First-principles data

[TPSS] La1 Se1 Te1 Tl1 (R3m, no. 160): cell volume V (hexagonal axes, Z = 3) = 423.2 Å³
[GGA-PBEsol] Nb1 O5 W1 (Amm2, no. 38): cell volume V = 187.9 Å³, number of formula units Z = 2
[r2SCAN+U] Na2NiMn2O6 (C2/m): cell volume V (Z = 2) = 236.5 Å³, volume per atom = 10.75 Å³
[GGA-PBEsol] Al1 Ru1 Y2 (P4/mmm, no. 123): cell volume V = 84.02 Å³, number of formula units Z = 1, volume per atom = 21.00 Å³
[GGA-PBEsol] Mo1 Nb10 (C2/m, no. 12): cell volume V (Z = 2) = 380.0 Å³, volume per atom = 17.27 Å³
[DFT-LDA] C1 Si3 (R3m, no. 160): cell volume V (hexagonal axes) = 168.9 Å³, number of formula units Z = 3
[r²SCAN] H6 Ir3 Os3 Re1 (P6_3/m, no. 176): cell volume V = 249.3 Å³, number of atoms in the cell = 26
[MACE-MPA-0 (machine-learned potential)] Co1 Fe1 Mn1 Ni1 (I-4m2, no. 119): cell volume V = 91.73 Å³, number of atoms in the cell = 8
[SevenNet-l3i5 (machine-learned potential)] CdAuGa (Pnma): cell volume V = 239.5 Å³, number of atoms in the cell = 12, volume per atom = 19.95 Å³
[r²SCAN] Sc5TaC4 (C2/m): cell volume V (20 atoms) = 297.0 Å³, volume per atom = 14.85 Å³
[MS-PBEl] La1 Zn1 Zr2 (P4/mmm, no. 123): cell volume V (4 atoms) = 91.93 Å³, volume per atom = 22.98 Å³
[GGA-PBE] Nb1 S2 Sn1 (P6_3/mmc, no. 194): cell volume V = 171.4 Å³, number of atoms in the cell = 8
[GGA-PBE] Au2 Ba1 Pt1 (Cmcm, no. 63): cell volume V (16 atoms) = 407.5 Å³
[GGA-PBE] C1 Hf1 Si1 W1 (Pmmm, no. 47): cell volume V (4 atoms) = 58.07 Å³
[HSE] Nb3Rh (Pm-3n): cell volume V = 134.5 Å³, number of formula units Z = 2
[GGA-PBEsol] HfO2 (hafnium(IV) oxide) (Pmn2_1, no. 31): cell volume V = 66.25 Å³, number of atoms in the cell = 6, volume per atom = 11.04 Å³
[rev-vdW-DF2] Se1 Sn1 Te1 Zn1 (R3m, no. 160): cell volume V (hexagonal axes) = 332.7 Å³, number of formula units Z = 3
[HSE] Ba3 P4 Zn2 (C2/m, no. 12): cell volume V = 466.0 Å³, number of formula units Z = 2
[PET-OMat-S (machine-learned potential)] Mo1 N2 Ti1 (R-3m, no. 166): cell volume V (hexagonal axes, 12 atoms) = 118.1 Å³, volume per atom = 9.844 Å³
[r²SCAN] Bi3 Sb2 Te2 (C2/m, no. 12): cell volume V (14 atoms) = 499.4 Å³, volume per atom = 35.67 Å³
[r2SCAN+U] VB2O5 (Amm2): cell volume V = 165.8 Å³, number of formula units Z = 2, volume per atom = 10.36 Å³
[GGA-PBE] hcp gold (P6_3/mmc, no. 194): cell volume V (2 atoms) = 36.02 Å³
[MACE-MPA-0 (machine-learned potential)] Heusler VMn2Al: cell volume V = 194.7 Å³, number of formula units Z = 4
[r²SCAN] KMnF4 (R-3): cell volume V (hexagonal axes) = 814.9 Å³, number of atoms in the cell = 54, volume per atom = 15.09 Å³
[r2SCAN+D3(BJ)] TiV2C2 (Immm): cell volume V (10 atoms) = 108.8 Å³
[r²SCAN] La3 Pd4 Zn4 (Immm, no. 71): cell volume V = 450.2 Å³, number of formula units Z = 2, volume per atom = 20.46 Å³
[r2SCAN+D4] Al2 Ga2 O8 Si1 (C2/m, no. 12): cell volume V (Z = 2) = 260.0 Å³
[r²SCAN] Li3Zn5Al3 (P3m1): cell volume V (11 atoms) = 165.2 Å³, volume per atom = 15.02 Å³
[r²SCAN] Ac1 Cd2 Li1 O4 (Cmcm, no. 63): cell volume V = 430.4 Å³, number of atoms in the cell = 32, volume per atom = 13.45 Å³
[HSE] rhombohedral bismuth(III) iodide: cell volume V (hexagonal axes) = 1192 Å³, number of atoms in the cell = 24
[r²SCAN] O12 Pm5 Re2 (C2/m, no. 12): cell volume V (38 atoms) = 539.2 Å³
[r²SCAN] N2 O1 Ti2 (I4/mmm, no. 139): cell volume V (10 atoms) = 141.5 Å³